DFT results

A neutral oxygen vacancy in V5W3O20 [P1] (Wyckoff position 1a at (0.41, 0.01, 0.99), O-rich limit) was studied in r²SCAN+U, where its total magnetic moment change ΔM equals 2 μB. Within r²SCAN, a neutral Ba vacancy in Ba3W2O9 [R-3c] (Ba-rich) is found to have a total magnetic moment change ΔM of 0.0 μB. Within r²SCAN+U, a neutral antimony vacancy in stibivanite-2O (VSb2O5) (in the antimony-rich limit) is found to have a total magnetic moment change ΔM of 1 μB. A neutral indium vacancy in InMoO4 [Cmmm] (in the indium-rich limit) was studied in r²SCAN+U, where its total magnetic moment change ΔM equals -3 μB. Within r²SCAN, a neutral calcium vacancy in monocalcium gallate [Pna2_1] (Wyckoff position 4a at (0.18, 0.49, 0.05), Ca-rich limit) is found to have a total magnetic moment change ΔM of 0.0 μB. A neutral Si vacancy in La2Si2O7 [P1] (site 1a at 0.46 0.87 0.05, Si-rich) was studied in r²SCAN, where its total magnetic moment change ΔM equals 0.0 μB. A neutral silicon vacancy in Al2SiS [I-42d] (in the silicon-rich limit) was studied in r²SCAN, where its total magnetic moment change ΔM equals 0.0 μB. Within r²SCAN+U, a neutral scandium vacancy in pyrochlore Mn2Sc2O7 (in the scandium-rich limit) is found to have a total magnetic moment change ΔM of -3 μB. A neutral tin vacancy in TiSn4O10 [P-1] (Wyckoff position 1a at (0, 0, 0), Sn-rich limit) was studied in r²SCAN, where its total magnetic moment change ΔM equals 0.0 μB.